Simulation summary

- Y2FeC2 (C2/m): DFT-r2SCAN (remark: the crystal is unstable) energy liberated by reaction with solid Al 1.58 eV per Al atom